Computed values

* monoclinic Cd<sub>5</sub>B<sub>3</sub>O<sub>9</sub>F (No. 8): r²SCAN (remark: has imaginary modes) most imaginary phonon frequency -41 cm-1, highest phonon frequency 1353 cm-1, highest longitudinal phonon frequency at gamma 1349 cm-1
* hexagonal CrP<sub>3</sub>O<sub>9</sub> (chromium metaphosphate) (No. 188): r²SCAN+U (remark: has imaginary modes) most imaginary phonon frequency -40 cm-1, highest phonon frequency 1362 cm-1
* orthorhombic V<sub>2</sub>O<sub>5</sub> (vanadium pentoxide) (No. 55): r²SCAN (remark: has imaginary modes) most imaginary phonon frequency -105 cm-1, highest phonon frequency 1051 cm-1, highest longitudinal phonon frequency at gamma 1051 cm-1
* orthorhombic YGd<sub>3</sub>O<sub>6</sub> (No. 36): r²SCAN (remark: has imaginary modes) most imaginary phonon frequency -37 cm-1, highest phonon frequency 635 cm-1, highest longitudinal phonon frequency at gamma 624 cm-1
* orthorhombic InBiSe<sub>3</sub> (No. 36): r²SCAN+rVV10 (remark: has imaginary modes) most imaginary phonon frequency -10 cm-1, highest phonon frequency 203 cm-1
* Ba4PbO5 (I4): r²SCAN (remark: has imaginary modes) most imaginary phonon frequency -70 cm-1, highest phonon frequency 493 cm-1, highest longitudinal phonon frequency at gamma 486 cm-1
* Bi2WO6 (Cmc21): r²SCAN (remark: has imaginary modes) most imaginary phonon frequency -67 cm-1, highest phonon frequency 994 cm-1
* cubic Np<sub>3</sub>PbK<sub>4</sub>O<sub>12</sub> (No. 229): r²SCAN (remark: has imaginary modes) most imaginary phonon frequency -42 cm-1, highest phonon frequency 787 cm-1
* tetragonal Mn<sub>2</sub>CsP<sub>2</sub> (No. 139): r²SCAN (remark: has imaginary modes) most imaginary phonon frequency -26 cm-1, highest phonon frequency 329 cm-1
* double perovskite barium magnesium rhenium oxide: r²SCAN (remark: has imaginary modes) most imaginary phonon frequency -384 cm-1
* orthorhombic NpPt<sub>3</sub>Cs<sub>2</sub>S<sub>6</sub> (No. 69): r²SCAN+rVV10 (remark: has imaginary modes) most imaginary phonon frequency -51 cm-1, highest phonon frequency 377 cm-1
* orthorhombic Sn<sub>2</sub>MnS<sub>4</sub> (No. 74): r²SCAN (remark: has imaginary modes) most imaginary phonon frequency -138 cm-1, highest phonon frequency 298 cm-1